Computed values

Compound	Space group	Case	Method	Median free path ℓ of the phonons that carry heat [nm]	Median speed of heat-carrying phonons [km/s]	Median τ of heat-carrying phonons [ps]
GaAl3N4	P-43m	at 300 K	r²SCAN	240	5.5	47
VPd2	Immm	at 300 K	r²SCAN	14	2.2	6.5
YMn3(BO3)4	R3	at 600 K	r2SCAN+U	8.4	3.4	2.3
24R-silicon carbide	-	evaluated at temperature T = 600 K	r²SCAN	110	6.9	18